First-principles data

| crystal | space group | method | result |
|---|---|---|---|
| spinel Y2CdSe4 | Fd-3m | r2SCAN+rVV10 | DOS effective mass md* of the conduction band 0.21 m0; Nc at 300 K 2.5e+18 cm^-3; gap to the next-higher conduction band 1.18 eV; hole effective mass mh* 0.86 m0; hole DOS effective mass 2.1 m0; Nv at 300 K 7.8e+19 cm^-3 |
| InSr2S4 | P-1 | r2SCAN+rVV10 | DOS effective mass md* of the conduction band 2.6 m0; Nc at 300 K 1.1e+20 cm^-3; gap to the next-higher conduction band 0.00 eV; hole effective mass mh* 2.8 m0; hole DOS effective mass 4.5 m0; Nv at 300 K 2.4e+20 cm^-3 |
| Y15GdO24 | C2 | r²SCAN | DOS effective mass md* of the conduction band 0.44 m0; Nc at 300 K 7.4e+18 cm^-3; splitting between the lowest CB and the next like-spin CB 0.44 eV; opposite-spin CB edge relative to the overall CB minimum 0.03 eV; hole effective mass mh* 6.0 m0; hole DOS effective mass 4.8 m0 |
| Cd3CaCs4F12 | Im-3m | r²SCAN | DOS effective mass md* of the conduction band 0.51 m0; Nc at 300 K 9.1e+18 cm^-3; gap to the next-higher conduction band 2.15 eV; hole effective mass mh* 1.2 m0; hole DOS effective mass 1.1 m0; Nv at 300 K 3e+19 cm^-3 |
| Zn2Se3O8 | C2/c | r²SCAN | DOS effective mass md* of the conduction band 3.9 m0; Nc at 300 K 1.9e+20 cm^-3; gap to the next-higher conduction band 0.42 eV; hole effective mass mh* 8.1 m0; hole DOS effective mass 14 m0; Nv at 300 K 1.4e+21 cm^-3 |
| MgCaSrSbAs | Cmc21 | r2SCAN+rVV10 | DOS effective mass md* of the conduction band 0.49 m0; Nc at 300 K 8.6e+18 cm^-3; gap to the next-higher conduction band 0.89 eV; hole effective mass mh* 0.57 m0; hole DOS effective mass 0.63 m0; Nv at 300 K 1.3e+19 cm^-3 |
| Mn(SO4)2 | R3 | r2SCAN+U | DOS effective mass md* of the conduction band 9.2 m0; Nc at 300 K 7e+20 cm^-3; splitting between the lowest CB and the next like-spin CB 0.00 eV; opposite-spin CB edge relative to the overall CB minimum 1.87 eV; hole effective mass mh* 9.3 m0; hole DOS effective mass 9.8 m0 |
| CaIn2I2Br2 | C2/m | r2SCAN+rVV10 | DOS effective mass md* of the conduction band 0.75 m0; Nc at 300 K 1.6e+19 cm^-3; gap to the next-higher conduction band 0.11 eV; hole effective mass mh* 1.2 m0; hole DOS effective mass 2.1 m0; Nv at 300 K 7.9e+19 cm^-3 |
| Ag2H2P2O7 | Fddd | r²SCAN | DOS effective mass md* of the conduction band 0.50 m0; Nc at 300 K 9e+18 cm^-3; gap to the next-higher conduction band 0.67 eV; hole effective mass mh* 6.3 m0; hole DOS effective mass 8.4 m0; Nv at 300 K 6.1e+20 cm^-3 |
| NdNaP2S6 | P-1 | r²SCAN | DOS effective mass md* of the conduction band 1.4 m0; Nc at 300 K 3.9e+19 cm^-3; gap to the next-higher conduction band 0.31 eV; hole effective mass mh* 2.3 m0; hole DOS effective mass 4.7 m0; Nv at 300 K 2.5e+20 cm^-3 |
| ZrTlNaF6 | P-31c | r²SCAN | DOS effective mass md* of the conduction band 2.3 m0; Nc at 300 K 8.5e+19 cm^-3; gap to the next-higher conduction band 0.06 eV; hole effective mass mh* 1.9 m0; hole DOS effective mass 1.8 m0; Nv at 300 K 6.2e+19 cm^-3 |
| TmDy2K3Se6 | C2/m | r2SCAN+rVV10 | DOS effective mass md* of the conduction band 1.4 m0; Nc at 300 K 3.9e+19 cm^-3; gap to the next-higher conduction band 0.39 eV; hole effective mass mh* 0.68 m0; hole DOS effective mass 1.3 m0; Nv at 300 K 3.9e+19 cm^-3 |
| GaFeF5 | C2/m | r2SCAN+U | DOS effective mass md* of the conduction band 0.51 m0; Nc at 300 K 9.3e+18 cm^-3; splitting between the lowest CB and the next like-spin CB 0.66 eV; hole DOS effective mass 40 m0; Nv at 300 K 6.3e+21 cm^-3; valence-band separation Ev1 − Ev2 within the VBM spin channel 1.70 eV |
| ordered SrSe0.5S0.5 | R3m | r2SCAN+rVV10 | DOS effective mass md* of the conduction band 1.3 m0; Nc at 300 K 3.9e+19 cm^-3; gap to the next-higher conduction band 1.81 eV; hole effective mass mh* 1.3 m0; hole DOS effective mass 2.6 m0; Nv at 300 K 1e+20 cm^-3 |
| SnY2S4 | Fd-3m | r2SCAN+rVV10 | DOS effective mass md* of the conduction band 0.96 m0; Nc at 300 K 2.4e+19 cm^-3; gap to the next-higher conduction band 0.00 eV; hole effective mass mh* 0.77 m0; hole DOS effective mass 5.6 m0; Nv at 300 K 3.3e+20 cm^-3 |
| SnIn3Ag3S8 | R-3m | r²SCAN | DOS effective mass md* of the conduction band 0.72 m0; Nc at 300 K 1.5e+19 cm^-3; gap to the next-higher conduction band 0.00 eV; hole effective mass mh* 0.66 m0; hole DOS effective mass 3.8 m0; Nv at 300 K 1.9e+20 cm^-3 |
| PdBr4Cl | P-1 | r2SCAN+rVV10 | DOS effective mass md* of the conduction band 7.5 m0; Nc at 300 K 5.1e+20 cm^-3; splitting between the lowest CB and the next like-spin CB 0.00 eV; hole effective mass mh* 9.9 m0; hole DOS effective mass 8.7 m0; Nv at 300 K 6.4e+20 cm^-3 |
| NbKFr2Te4 | I-42m | r2SCAN+rVV10 | DOS effective mass md* of the conduction band 0.96 m0; Nc at 300 K 2.4e+19 cm^-3; gap to the next-higher conduction band 0.03 eV; hole effective mass mh* 1.2 m0; hole DOS effective mass 1.9 m0; Nv at 300 K 6.8e+19 cm^-3 |
| (H3O)CF3SO3 | P21/c | r2SCAN+rVV10 | DOS effective mass md* of the conduction band 1.4 m0; Nc at 300 K 4e+19 cm^-3; gap to the next-higher conduction band 0.48 eV; hole effective mass mh* 11 m0; hole DOS effective mass 14 m0; Nv at 300 K 1.3e+21 cm^-3 |
| WO3 | Pbcn | r²SCAN | DOS effective mass md* of the conduction band 1.3 m0; Nc at 300 K 3.6e+19 cm^-3; gap to the next-higher conduction band 0.00 eV; hole effective mass mh* 2.9 m0; hole DOS effective mass 6.0 m0; Nv at 300 K 3.7e+20 cm^-3 |
| TiPaCrO6 | P-31c | r2SCAN+U | DOS effective mass md* of the conduction band 5.9 m0; Nc at 300 K 3.6e+20 cm^-3; splitting between the lowest CB and the next like-spin CB 0.00 eV; opposite-spin CB edge relative to the overall CB minimum 0.43 eV; hole effective mass mh* 2.9 m0; hole DOS effective mass 2.9 m0 |
| C12H26O2 | P21/c | r2SCAN+rVV10 | DOS effective mass md* of the conduction band 3.8 m0; Nc at 300 K 1.8e+20 cm^-3; gap to the next-higher conduction band 0.00 eV; hole effective mass mh* 10 m0; hole DOS effective mass 8.0 m0; Nv at 300 K 5.7e+20 cm^-3 |
| CrSrTlF6 | Imma | r2SCAN+U | DOS effective mass md* of the conduction band 3.0 m0; Nc at 300 K 1.3e+20 cm^-3; splitting between the lowest CB and the next like-spin CB 0.85 eV; opposite-spin CB edge relative to the overall CB minimum 1.29 eV; hole effective mass mh* 4.3 m0; hole DOS effective mass 2.4 m0 |
| alpha-AgVO3 | C2/c | r²SCAN | DOS effective mass md* of the conduction band 4.3 m0; Nc at 300 K 2.3e+20 cm^-3; gap to the next-higher conduction band 0.03 eV; hole effective mass mh* 2.2 m0; hole DOS effective mass 2.3 m0; Nv at 300 K 8.8e+19 cm^-3 |